Simulation summary

Calculations on rhombohedral Mg2Ni3As (space group R-3m) with PBEsol yield a volume of the unit cell (hexagonal axes) of 240.4 Å³ and a number of formula units Z of 3.

Calculations on tetragonal KTl2AsO4 (space group I-42m) with r2SCAN yield a volume of the unit cell of 313.3 Å³, a number of atoms in the cell of 16 and a volume per atom of 19.58 Å³.